Simulation summary

Compound	Symmetry	System	Theory	Calculated first bright exciton energy (based on the G0W0 gap) [eV]
CaV2O6	C2/m	gap: G0W0	the Bethe-Salpeter equation (on r2SCAN's bands, from G0W0's gap)	3.27
monoclinic MgTi2O2(PO4)2	No. 14	gap: G0W0	the Bethe-Salpeter equation (on r2SCAN's bands, from G0W0's gap)	4.97